Calculated properties

* hexagonal CoPt2 (space group #189): MEAM (force field) cell volume V 126.6 Å³, number of atoms in the cell 9, volume per atom 14.07 Å³
* monoclinic BaAcSiO3N (space group #14): r2SCAN cell volume V (Z = 4) 436.8 Å³, volume per atom 15.60 Å³